First-principles data

Ti3Al2 in R-3m
functional: r²SCAN
mean Bader charge (Ti): 0.70 e
mean Bader charge (Al): -1.05 e

orthorhombic digallium triselenide
functional: r²SCAN+rVV10 and r²SCAN
largest shear thickness coupling k2: 2.0 %
largest clamped film e31f: 0.17 C/m²
largest harvesting figure: 0.3 GPa

monoclinic HfSSe in Cm, 2D sheet, 1 monolayer
functional: r²SCAN+D3(BJ)
cleavage energy: 0.33 J/m2

Pd6CuAl2 in P42/mnm
functional: r²SCAN
absorption of a small sphere in water (400 to 700 nm): 21 μm²/μm³
absorption of a small sphere in water (700 to 1350 nm): 5.1 μm²/μm³

monoclinic Cs3Sc2USe6 in C2/m
functional: r²SCAN+rVV10
nearest neighbours (Sc–Se): 2.76 Å
nearest neighbours (U–Se): 2.92 Å
nearest neighbours (Cs–Se): 3.47 Å

RhZn2Al6 in P31m
functional: r²SCAN
density of states within about 0.4 eV of the Fermi level: 0.332 states/eV per atom

hexagonal Mo2STe3 in P-6m2, point defect S_i^0, 48-atom supercell
functional: HSE
computed gap between filled and empty levels: 0.043 eV
net spin moment of the cell: 0.000 μB
largest spin moment on one atom: 0.000 μB

rhombohedral Sc3Rh4Bi in R-3m
functional: r²SCAN
absorption of a small sphere in water (400 to 700 nm): 15 μm²/μm³
absorption of a small sphere in water (700 to 1350 nm): 6.0 μm²/μm³

Mg6FeO8 in Fm-3m
functional: r²SCAN+U
rms displacement along one axis at 298 K (Mg): 0.066 Å
rms displacement along one axis at 298 K (Fe): 0.049 Å
rms displacement along one axis at 298 K (O): 0.064 Å

orthorhombic Rb2AgSrCl5 in Cmc2_1
functional: r²SCAN+rVV10
field gradient Vzz (Ag): 8.80 ×10²¹ V/m²
field gradient's asymmetry (Ag): 0.45
field gradient Vzz (Sr): 2.38 ×10²¹ V/m²
field gradient's asymmetry (Sr): 0.72
quadrupole coupling size (Sr): 17.6 MHz
highest NQR line (Sr): 2.80 MHz

tetragonal Hf2TiVN in P4/mmm
functional: SevenNet-0 (machine-learned potential)
lowest optical phonon at the zone centre (negative if imaginary): 76.79 cm⁻¹

monoclinic BaCa5O6 in C2/m
functional: HSE
volume: 15.1 Å³/atom

orthorhombic LMP in Cmcm
functional: r²SCAN+U
energy above hull: 17 meV/atom
density: 3.57 g/cm³
measured: LiMnPO4 (lithiophilite, Pnma): density = 3.34 g/cm³ (specific gravity)

chalcopyrite CdSnAs2 in I-42d
functional: r²SCAN+rVV10
density: 5.65 g/cm³
energy above competing phases: -52 meV/atom
cohesive energy: 2.91 eV/atom
states at Fermi level: 0.00 per eV per atom
measured: density = 5.72 g/cm³ (chalcopyrite)

rhombohedral CuAu12Zn7 in R-3
functional: r²SCAN
states at the Fermi level: 0.25 per eV per atom

normal spinel magnesium orthostannate in Fd-3m
functional: GGA-PBEsol
mean lattice thermal conductivity at 300 K: 25.76 W/(m K)
mean lattice thermal conductivity at 300 K with a single isotope of each element: 26.91 W/(m K)